First-principles data

tetragonal MnCoSb (space group #129) | r2SCAN | volume-specific absorption cross-section σ_abs/V of a small sphere in H₂O (400–700 nm): 15 μm²/μm³ | volume-specific absorption cross-section σ_abs/V of a small sphere in H₂O (700–1350 nm): 8.3 μm²/μm³
tetragonal Eu2GdSbO6 (space group #87) | r2SCAN | magnetisation μ0M: 1.71 T
hexagonal AgCoS2 (space group #194) | r2SCAN | me* in the ab plane: 0.51 mₑ | electron effective mass along c: 0.40 mₑ
orthorhombic LaPdZn2In (space group #44) | r2SCAN | reflectance (λ = 450 nm): 48 % | reflectance (λ = 550 nm): 57 % | reflectance (λ = 633 nm): 54 % | reflectance (λ = 650 nm): 55 %
tetragonal TiCuSiAs (space group #129), (113) facet | r2SCAN | WF: 4.58 eV
monoclinic ordered SrAgBiSe1.5S1.5 (space group #6) | rev-vdW-DF2 | calculated lowest direct band-gap energy E_dir: 0.934 eV
ScCo2CP (space group Cmcm) | r2SCAN | magnetisation μ0M: 0.10 T | electron spin polarisation at εF: 17 %
BaMn2O(PO4)2 (space group C2) | r2SCAN+U | mean-field transition temperature TMF: 105 K | Weiss temperature: 105 K | bandwidth of the spin-wave dispersion: 27 meV
Nb3SCl7 (space group P3m1) | HSE06 | calculated direct gap Eg^dir: 1.73 eV | calculated Eg^SOC: 1.74 eV
monoclinic Ca2TiSn2O8 (space group #12) | r2SCAN | calculated lowest direct energy gap with spin–orbit effects: 3.28 eV
tetragonal La2MgAg (space group #123) | r2SCAN | Vzz at the La nucleus: 3.93 ×10²¹ V/m² | EFG asymmetry (La): 0.68 | magnitude of the La quadrupole coupling constant: 19.6 MHz | frequency of the uppermost La NQR line: 3.99 MHz | Vzz at the Mg nucleus: -0.33 ×10²¹ V/m² | EFG asymmetry (Mg): 0.00
orthorhombic ZrFeCo (space group #74) | r2SCAN | mass per unit volume: 7.89 g/cm³ | energy relative to the most stable decomposition products: 47 meV per atom | cohesive energy per atom: 5.24 eV/atom | N(EF): 0.73 per eV per atom